## strontium calcium tin selenide (Sr₆Ca₃Sn₇Se₁₆) (space group Pm3̄n, No. 223)
r2SCAN+rVV10 results
unit-cell volume: 1803 Å³
number of formula units Z: 2
volume per atom: 28.17 Å³

## SbB₃As₄ (space group P4̄m2, No. 115)
BEEF-vdW results
unit-cell volume (8 atoms): 142.6 Å³